Simulation summary

[DFT (r2SCAN)] orthorhombic Sc₂Ni₃Ge₄ (Cmce, no. 64): reflectance (450 nm) = 48 %, reflectance (550 nm) = 48 %, reflectance (633 nm) = 54 %, reflectance (650 nm) = 55 %
[DFT (r2SCAN)] orthorhombic HfPd₅ (Cmmm, no. 65): reflectance (450 nm) = 59 %, reflectance (550 nm) = 56 %, reflectance (633 nm) = 51 %, reflectance (650 nm) = 51 %
[DFT (r2SCAN)] tetragonal MgRhPtSn (I4̄m2, no. 119): reflectance (450 nm) = 45 %, reflectance (550 nm) = 45 %, reflectance (633 nm) = 49 %, reflectance (650 nm) = 51 %
[DFT (r2SCAN)] TaRuRhZn (F-43m): reflectance (450 nm) = 53 %, reflectance (550 nm) = 50 %, reflectance (633 nm) = 53 %, reflectance (650 nm) = 54 %
[DFT (r2SCAN)] monoclinic ScZr₂Ag (Cm, no. 8): reflectance (450 nm) = 57 %, reflectance (550 nm) = 59 %, reflectance (633 nm) = 60 %, reflectance (650 nm) = 60 %
[DFT (r2SCAN)] orthorhombic Y₅MgPd₆ (Immm, no. 71): reflectance (450 nm) = 33 %, reflectance (550 nm) = 49 %, reflectance (633 nm) = 68 %, reflectance (650 nm) = 69 %
[DFT (r2SCAN)] orthorhombic YCu₂Ga₅ (Immm, no. 71): reflectance (450 nm) = 69 %, reflectance (550 nm) = 70 %, reflectance (633 nm) = 67 %, reflectance (650 nm) = 66 %
[DFT (r2SCAN)] orthorhombic La₂PtAg₃ (Pmm2, no. 25): reflectance (450 nm) = 42 %, reflectance (550 nm) = 48 %, reflectance (633 nm) = 53 %, reflectance (650 nm) = 55 %
[DFT (r2SCAN)] rhombohedral CaCuAu₄Zn₂ (R3̄m, no. 166): reflectance (450 nm) = 64 %, reflectance (550 nm) = 74 %, reflectance (633 nm) = 78 %, reflectance (650 nm) = 79 %
[DFT (r2SCAN)] triclinic Ag₃Au₄Sn₂ (P1̄, no. 2): reflectance (450 nm) = 65 %, reflectance (550 nm) = 70 %, reflectance (633 nm) = 73 %, reflectance (650 nm) = 73 %
[DFT (r2SCAN)] monoclinic Sr₂PdSn₂ (C2/m, no. 12): reflectance (450 nm) = 46 %, reflectance (550 nm) = 46 %, reflectance (633 nm) = 46 %, reflectance (650 nm) = 45 %
[r2SCAN+rVV10] rhombohedral Sc₃C₂ (R3̄m, no. 166): reflectance (450 nm) = 41 %, reflectance (550 nm) = 40 %, reflectance (633 nm) = 41 %, reflectance (650 nm) = 41 %
[DFT (r2SCAN)] hexagonal HoGa₃ (P6₃/mmc, no. 194): reflectance (450 nm) = 70 %, reflectance (550 nm) = 69 %, reflectance (633 nm) = 70 %, reflectance (650 nm) = 70 %
[DFT (r2SCAN)] monoclinic Cu₅Au₂Zn₅ (C2/m, no. 12): reflectance (450 nm) = 54 %, reflectance (550 nm) = 64 %, reflectance (633 nm) = 85 %, reflectance (650 nm) = 87 %
[DFT (r2SCAN)] orthorhombic Nb₆Mo₅Pt (Immm, no. 71): reflectance (450 nm) = 57 %, reflectance (550 nm) = 62 %, reflectance (633 nm) = 68 %, reflectance (650 nm) = 68 %
[DFT (r2SCAN)] monoclinic Sc₃Pt₄Al₇ (C2/m, no. 12): reflectance (450 nm) = 49 %, reflectance (550 nm) = 57 %, reflectance (633 nm) = 62 %, reflectance (650 nm) = 62 %
[DFT (r2SCAN)] monoclinic NbMoS₃ (P2₁/m, no. 11): reflectance (450 nm) = 38 %, reflectance (550 nm) = 36 %, reflectance (633 nm) = 39 %, reflectance (650 nm) = 39 %
[DFT (r2SCAN)] orthorhombic Rh₅Zn₆Ga (Immm, no. 71): reflectance (450 nm) = 52 %, reflectance (550 nm) = 58 %, reflectance (633 nm) = 60 %, reflectance (650 nm) = 60 %
[DFT (r2SCAN)] tetragonal LaNiGa₆ (P4/mmm, no. 123): reflectance (450 nm) = 56 %, reflectance (550 nm) = 56 %, reflectance (633 nm) = 55 %, reflectance (650 nm) = 54 %
[DFT (r2SCAN)] orthorhombic ScTa₃C₄ (Cmmm, no. 65): reflectance (450 nm) = 36 %, reflectance (550 nm) = 29 %, reflectance (633 nm) = 31 %, reflectance (650 nm) = 33 %
[DFT (r2SCAN)] rhombohedral Y₄Ir₃ (R3̄m, no. 166): reflectance (450 nm) = 40 %, reflectance (550 nm) = 55 %, reflectance (633 nm) = 58 %, reflectance (650 nm) = 59 %
[DFT (r2SCAN)] Zn7Ga5 (C2/m): reflectance (450 nm) = 88 %, reflectance (550 nm) = 86 %, reflectance (633 nm) = 84 %, reflectance (650 nm) = 83 %
[DFT (r2SCAN)] ScCo5 (F-43m): reflectance (450 nm) = 61 %, reflectance (550 nm) = 59 %, reflectance (633 nm) = 64 %, reflectance (650 nm) = 64 %
[DFT (r2SCAN)] ScNiIrZn (Pmmm): reflectance (450 nm) = 51 %, reflectance (550 nm) = 65 %, reflectance (633 nm) = 67 %, reflectance (650 nm) = 67 %
[DFT (r2SCAN)] orthorhombic PdCu₂Zn₂ (Immm, no. 71): reflectance (450 nm) = 51 %, reflectance (550 nm) = 62 %, reflectance (633 nm) = 74 %, reflectance (650 nm) = 75 %
[DFT (r2SCAN)] rhombohedral NiGaGe (R3̄m, no. 166): reflectance (450 nm) = 66 %, reflectance (550 nm) = 48 %, reflectance (633 nm) = 42 %, reflectance (650 nm) = 44 %
[r2SCAN+rVV10] rhombohedral Y₈ZnP₃Te₄ (R3̄m, no. 166): reflectance (450 nm) = 31 %, reflectance (550 nm) = 26 %, reflectance (633 nm) = 24 %, reflectance (650 nm) = 24 %
[DFT (r2SCAN)] monoclinic ZrNb₅C₄ (C2/m, no. 12): reflectance (450 nm) = 45 %, reflectance (550 nm) = 50 %, reflectance (633 nm) = 52 %, reflectance (650 nm) = 53 %
[DFT (r2SCAN)] MgNi2In2 (Pmmn): reflectance (450 nm) = 47 %, reflectance (550 nm) = 41 %, reflectance (633 nm) = 58 %, reflectance (650 nm) = 60 %
[DFT (r2SCAN)] monoclinic VNi₄Zn (C2/m, no. 12): reflectance (450 nm) = 66 %, reflectance (550 nm) = 67 %, reflectance (633 nm) = 67 %, reflectance (650 nm) = 67 %
[DFT (r2SCAN)] tetragonal NbPt₁₂Al₃ (P4/mmm, no. 123): reflectance (450 nm) = 63 %, reflectance (550 nm) = 63 %, reflectance (633 nm) = 59 %, reflectance (650 nm) = 59 %
[DFT (r2SCAN)] tetragonal HfPt₂Au (P4/mmm, no. 123): reflectance (450 nm) = 49 %, reflectance (550 nm) = 51 %, reflectance (633 nm) = 49 %, reflectance (650 nm) = 48 %